Formula, Space group, System, Theory, Density of electronic states g(E) within roughly 0.4 eV on either side of the Fermi level [states/eV per atom]
Ti4C2PSe, "P-6m2, #187", "Ge_C defect, substituted fraction x = 1/8", r2SCAN, 0.419
Nb2Ni3, "P4/nmm, #129", -, PBEsol, 0.679